Simulation summary

We ran HSE06 with spin–orbit coupling on conduction-band electrons in triclinic C14H26N2O12Zn (space group P-1, triclinic) (remark: The electrons are so heavy that they may hop rather than move in bands, which the calculation assumes) and found that its largest ratio of power factor to scattering time at 300 K is 6.9 ×10¹⁰ W/(m K² s), its largest ratio of power factor to scattering time at 600 K is 7.8 ×10¹⁰ W/(m K² s) and its largest ratio of power factor to scattering time at 900 K is 6.9 ×10¹⁰ W/(m K² s).
When monoclinic BaAl4O7 (space group C2/c, monoclinic) is calculated with r2SCAN, the barium phonon band centre is 100 cm^-1, the aluminum phonon band centre is 484 cm^-1 and the oxygen phonon band centre is 483 cm^-1.
We ran HSE06 on a H interstitial in monoclinic HgCd2S3 (space group Cc, monoclinic) and found that its (+1/0) CTL above the VBM is 1.51 eV and its (+1/0) CTL below the CBM is 0.01 eV.
We ran r2SCAN on monoclinic La2Ag2As3 (space group C2/m, monoclinic) and found that its average electron effective mass is 0.31 m_0.